Simulation summary

[r2SCAN+rVV10 with HSE06 band edges] CsTmZnTe3 (Cmcm), V on Zn's site, in the growth that favours it most: charge-state +3 formation energy (EF at the VB maximum) = 1.01 eV, charge-state +2 formation energy (EF at the VB maximum) = 0.26 eV, charge-state +1 formation energy (EF at the VB maximum) = 0.08 eV, charge-state 0 formation energy (EF at the VB maximum) = 0.72 eV, charge-state -1 formation energy (EF at the VB maximum) = 2.27 eV, charge-state -2 formation energy (EF at the VB maximum) = 4.39 eV
[r2SCAN] intermetallic Au4In3Sn (Pmm2): CIELAB lightness = 92, a* value = 0.00, CIE b* = 0.00, C* value in CIELAB color space = 0.00
[r2SCAN] lanthanum magnesium iridium phosphide La2MgIr4P3 (P-4m2): average partial charge on lanthanum by Bader partitioning = 1.58 e, average partial charge on magnesium by Bader partitioning = 1.59 e, average partial charge on iridium by Bader partitioning = -0.89 e, average partial charge on phosphorus by Bader partitioning = -0.40 e
[r2SCAN] intermetallic Rh2Pt6Sn (P42/mnm): heat of formation = -0.17 eV atom⁻¹
[r2SCAN] Ca2Rh3GaSi4 (P-4m2): heat of formation = -0.77 eV atom⁻¹
[r2SCAN+D3(BJ)] Sr3Bi2Se4Te2 (R-3m): frequency of the lowest Γ-point optical mode (negative values denote imaginary frequencies) = 21.60 1/cm
[r2SCAN] BaSrAg (C2/m): average partial charge on barium by Bader partitioning = 0.91 e, average partial charge on strontium by Bader partitioning = 0.73 e, average partial charge on silver by Bader partitioning = -1.65 e
[r2SCAN+rVV10] cadmium manganese iodide Cd2MnI6 (P-31m), at the lattice parameters of Ca2MnI6: net spin moment = 0.56 μB per atom
[r2SCAN] kagome Fe3Sn2(01-12) surface (remark: perhaps lowered by a distortion): E_surf = 1.12 J/m2
[r2SCAN+rVV10 with HSE06 band edges] AgAlTe2(110)/tetragonal GeO2(100) heterointerface: Ev(AgAlTe2) - Ev(GeO2) = 3.24 eV, Ec(AgAlTe2) - Ec(GeO2) = 1.45 eV
[r2SCAN] magnesium platinum germanide MgPtGe2 (Cmcm): CIELAB lightness = 79, a* value = 2, CIE b* = -3, C* value in CIELAB color space = 4
[r2SCAN + SOC] Sr2Cu2ZrS5 (C2/m), electrons (remark: The undoped crystal's own electrons and holes change the coefficient by 10 μV/K or more up to 10¹⁹ per cm³ at 600 K and up to 10²⁰ at 900 K, and the second set's often at heavier doping and lower temperature too. Those values hang on the gap, and on giving electrons and holes the same relaxation time. r2SCAN usually makes a gap too narrow. HSE06 gives these bands a gap of 0.91 eV): thermopower at 600 K for a doping level of 1e+18 cm⁻³ = -123 uV/K, thermopower at 600 K for a doping level of 1e+19 cm⁻³ = -284 uV/K, thermopower at 600 K for a doping level of 1e+20 cm⁻³ = -195 uV/K, thermopower at 600 K for a doping level of 1e+21 cm⁻³ = -61 uV/K
[r2SCAN+U] MnOF2 (P21/c): magnitude of the O quadrupole coupling constant = 11.2 MHz, highest ν_NQR(O) = 3.28 MHz
[r2SCAN shifted to the HSE06 gap] ordered Sr0.5Ca0.5TcO4 (I-4): calculated onset–gap separation (E_onset − E_gap) = 0.27 eV, optical absorption edge at 10 μm⁻¹ (direct transitions only) = 2.74 eV, direct optical absorption coefficient α at λ = 589 nm = 2.4 per μm, theoretical maximum power conversion efficiency of a 0.5 μm thick solar cell from direct absorption = 17.6 %
[r2SCAN+rVV10] CsTa3SnSb2 (C2/m): average volume per atom = 26.6 Å³/atom
[r2SCAN+rVV10] calcium cadmium oxide Ca2CdO3 (Fddd): heat of formation = -2.64 eV atom⁻¹